Computed values

Task: estimate the r2SCAN+rVV10 and r2SCAN result for CaPO₃F·2H₂O in P1̄, #2.
Answer: wavenumber of the most intense infrared band 3221 1/cm, intensity of the strongest IR band 1635 km/mol, total infrared intensity 9212 km/mol and wavenumber of the highest-lying longitudinal polar phonon 3703 1/cm

Q: What does r2SCAN+rVV10 and r2SCAN give for MgSb₄Te₇ in P3̄m1, #164?
A: The wavenumber of the most intense infrared band is 60 1/cm, the intensity of the strongest IR band is 3443 km/mol, the total infrared intensity is 9893 km/mol and the wavenumber of the highest-lying longitudinal polar phonon is 241 1/cm.